* ZrAuGa<sub>2</sub> [P4/mmm]: GGA-PBEsol cell volume (Z = 1) 68.37 Å³, volume per atom 17.09 Å³
* Sc<sub>3</sub>FeO [Pm-3m]: r²SCAN cell volume (5 atoms) 82.42 Å³
* WCu<sub>3</sub>As<sub>4</sub> [Cm]: r2SCAN+rVV10 cell volume (160 atoms) 2608 Å³
* L21 Rh<sub>2</sub>HfIn: r²SCAN cell volume 267.0 Å³, number of atoms in the cell 16
* Ti<sub>6</sub>Al<sub>2</sub>O [P-3m1]: SevenNet-0 (machine-learned potential) cell volume 136.0 Å³, number of atoms in the cell 9
* NaNi<sub>2</sub>SnTe<sub>2</sub> [P6<sub>3</sub>/mmc]: r²SCAN cell volume (Z = 2) 259.7 Å³
* BiSAt [P2<sub>1</sub>/m]: LDA+SOC cell volume 203.8 Å³, number of formula units Z 2
* AuIn2 [Fm-3m]: r2SCAN+D4 cell volume (Z = 4) 279.8 Å³
* BaZnCl4 [Pnna]: r2SCAN+rVV10 cell volume (24 atoms) 670.3 Å³
* cubic perovskite BaNbO<sub>3</sub> [Pm-3m]: PET-OMAD-S (machine-learned potential) cell volume (Z = 1) 67.90 Å³, volume per atom 13.58 Å³
* Rh<sub>3</sub>Te<sub>4</sub> [C2/m]: r²SCAN cell volume (Z = 2) 310.7 Å³
* ScPt<sub>2</sub>Zn [Fm-3m]: r²SCAN cell volume (Z = 4) 253.6 Å³, volume per atom 15.85 Å³
* B2 nickel oxide: SCAN+rVV10 (remark: not the ground state) cell volume (2 atoms) 17.15 Å³, volume per atom 8.575 Å³
* BaGeTeO6 [P312]: r²SCAN cell volume (9 atoms) 132.2 Å³, volume per atom 14.69 Å³
* Ba3Ru2O9 [R-3c]: r²SCAN cell volume (hexagonal axes) 1206 Å³, number of formula units Z 6
* MnCuAl [P4/nmm]: GGA-PBEsol cell volume 70.01 Å³, number of atoms in the cell 6
* β-germanium diselenide: r2SCAN+rVV10 cell volume 1411 Å³, number of formula units Z 16, volume per atom 29.39 Å³
* Na<sub>2</sub>InHf<sub>2</sub>O<sub>2</sub>N<sub>3</sub> [R-3m]: HSE cell volume (hexagonal axes, Z = 3) 375.9 Å³, volume per atom 12.53 Å³
* Al<sub>2</sub>Si<sub>2</sub>O<sub>7</sub> [C2/m]: r²SCAN cell volume (Z = 2) 215.2 Å³, volume per atom 9.780 Å³
* CuCd<sub>2</sub>GaO<sub>4</sub> [I-42m]: r²SCAN cell volume (Z = 2) 221.8 Å³
* MgLa<sub>2</sub>SnO<sub>6</sub> [R-3]: DFT-LDA cell volume (hexagonal axes) 373.5 Å³, number of atoms in the cell 30
* W<sub>3</sub>Ta<sub>3</sub>Al<sub>2</sub> [Pmm2]: MS1 cell volume 128.6 Å³, number of atoms in the cell 8
* Sr<sub>2</sub>TiNbO<sub>6</sub> [P4/mmm]: SevenNet-l3i5 (machine-learned potential) cell volume (Z = 1) 130.2 Å³
* nickel dioxide [Pnnm]: r2SCAN+U cell volume (Z = 2) 55.14 Å³
* VMnCo<sub>4</sub>Si<sub>2</sub> [R-3m]: r²SCAN cell volume (hexagonal axes) 265.7 Å³, number of formula units Z 3, volume per atom 11.07 Å³
* BaCa<sub>2</sub>Sn [Cmcm]: MACE-MPA-0 (machine-learned potential) (remark: doubtful: it relaxed to a cell whose proportions differ from the given one's by over 8%) cell volume (Z = 4) 639.6 Å³
* ThTe<sub>2</sub>Se [Cmcm]: r2SCAN+rVV10 cell volume (16 atoms) 468.5 Å³, volume per atom 29.28 Å³
* PuRuB<sub>4</sub> [Cmmm]: r²SCAN (remark: not the ground state) cell volume (Z = 4) 246.5 Å³
* Si8C3Ge5 [Pm]: PET-OMat-S (machine-learned potential) cell volume 280.5 Å³, number of formula units Z 1, volume per atom 17.53 Å³
* Pr24Mg7Ti [P4/mmm]: r²SCAN cell volume 1037 Å³, number of formula units Z 1
* ordered Mg<sub>0.5</sub>Zn<sub>0.5</sub>O [P-4m2]: DFT-LDA cell volume (4 atoms) 45.34 Å³, volume per atom 11.34 Å³
* Zr<sub>2</sub>ZnIn [P4/mmm]: r2SCAN+rVV10 cell volume 79.51 Å³, number of atoms in the cell 4, volume per atom 19.88 Å³